Calculated properties

compound, space group, system, method, remark, result, experiment
trigonal VBaTeO6, "P-31c, trigonal", calculated at 600 K, r2SCAN meta-GGA, -, frequency at which the normalised accumulated lattice thermal conductivity for 100 nm crystallites reaches 50% 60 cm-1; frequency at which the normalised accumulated lattice thermal conductivity for 100 nm crystallites reaches 90% 302 cm-1, -
orthorhombic BaS3, "P21212, orthorhombic", -, r2SCAN and r2SCAN+rVV10, -, high-frequency dielectric constant 5.59; phonon contribution to the static permittivity 5.91; RI 2.36; linear birefringence 0.491; normal-incidence reflectance below the band gap 0.164; optical polarizability 15.3 Å³ per formula unit, -
YTa2Co9, R-3m, -, r2SCAN meta-GGA, -, shortest Co–Co bond length 2.37 Å; NN Y–Co separation 2.78 Å; NN Ta–Co separation 2.79 Å, -
monoclinic CrScLa2S6, "P21/c, monoclinic", -, r2SCAN meta-GGA, -, total magnetic moment per atom 0.00 μ_B/atom, -
Ru2MnGa, P4/mmm, -, r2SCAN meta-GGA, -, mean atomic volume 13.3 Å³/atom, -
monoclinic BiNbHf, "C2/m, monoclinic", -, r2SCAN meta-GGA, -, Bi 6p orbital occupancy per atom 3.4; Bi 6p-band center vs. E_F (occupied states) -2.94 eV, -
tetragonal SnCu3S4, "I-42m, tetragonal", -, r2SCAN meta-GGA, -, NN Cu–S separation 2.28 Å; NN Sn–S separation 2.44 Å, -
Mn2FeC, P21/c, -, r2SCAN meta-GGA, -, saturation magnetisation μ_0M_s 0.57 T; DOS spin polarization at E_F 3 %, -
monoclinic IrBi2O5, "C2/c, monoclinic", -, r2SCAN+rVV10, -, "calculated smallest direct band-gap energy E_g,dir 0.17 eV", -
monoclinic Bi2Ag2RbK3, "Pm, monoclinic", -, r2SCAN+rVV10, -, conduction-band effective mass 0.19 m_0, -
TaV2O6, P1, -, r2SCAN+U, -, m_e* (DOS) 5.5 m_0; electron effective density of states (Nc) at 300 K 3.2e+20 cm^-3; separation between the lowest conduction band and the next one of the same spin 0.20 eV; effective hole mass 23 m_0; valence band DOS mass 20 m_0; effective DOS N_v (T = 300 K) 2.2e+21 cm^-3, -
rhombohedral KNbO3, R3m, -, r2SCAN+D3(BJ)-ATM, -, lowest zone-center optical phonon frequency (negative if imaginary) 187.6 cm-1; mean electronic dielectric constant ε_∞ 4.931; long-wavelength index of refraction (isotropic average) 2.221; optical anisotropy Δn (n_e − n_o) -0.091, "KNbO3 (Amm2): electronic permittivity 4.69, refractive index 2.23; KNbO3 (orthorhombic, Amm2): size of the birefringence 0.1323 (single crystal, at 1064 nm)"
tetragonal AlGaAs2 (100) [zincblende (110)]/monazite-type LaVO4 (010) heterointerface, -, -, r2SCAN+rVV10 with HSE06 band edges, -, valence band step from the substrate to the film 3.74 eV; conduction band step from the substrate to the film 0.37 eV, -
amorphous ZrSiO4, -, "W(Zr), mean across sites", HSE06 hybrid DFT, this method failed its lab check; a learned potential made the glass, "defect U_eff, charge state +1 0.96 eV; defect U_eff, charge state 0 0.91 eV", -
rhombohedral FeTb7I12, "R-3, rhombohedral", -, r2SCAN+rVV10, 4f levels left out, calculated VBM–CBM gap 0.14 eV, -
tetragonal Sc2Ba3O5Se, "P4/mmm, tetragonal", -, HSE06 hybrid DFT, -, high-frequency dielectric constant 4.39; RI 2.10; linear birefringence 0.019; normal-incidence reflectance below the band gap 0.125; optical polarizability 25.4 Å³ per formula unit, -